Simulation summary

r2SCAN+SOC gives PbS$_{2}$ (lead(IV) sulfide) (space group I4/mcm) a volume of the conventional unit cell (12 atoms) of 285.8 Å³.

HSE06 hybrid DFT gives NaBaOsReO$_{6}$ (space group F$\bar{4}$3m) a volume of the conventional unit cell of 487.6 Å³ and a number of atoms in the cell of 40.

DFT (PBEsol) predicts that HfTiCN (space group P$\bar{6}$m2) has a volume of the conventional unit cell of 86.16 Å³ and a number of formula units Z of 2.

r2SCAN meta-GGA predicts that BaSrNb2O6 (space group Fm-3m) has a volume of the conventional unit cell (40 atoms) of 539.2 Å³.

PET-MAD-S 1.6 (machine-learned potential) gives Ti$_{2}$ZnN MAX phase a volume of the conventional unit cell of 102.8 Å³ and a number of formula units Z of 2.

MS-PBEl gives TaIrCoCu (space group F-43m) a volume of the conventional unit cell (16 atoms) of 214.3 Å³ and a volume per atom of 13.40 Å³.

HSE06 hybrid DFT predicts that AgAl2B6 (space group P6/mmm) has a volume of the conventional unit cell (Z = 1) of 82.31 Å³ and a volume per atom of 9.145 Å³.

SevenNet-0 (machine-learned potential) gives Cd2SeS (space group P-4m2) a volume of the conventional unit cell of 112.3 Å³, a number of atoms in the cell of 4 and a volume per atom of 28.07 Å³.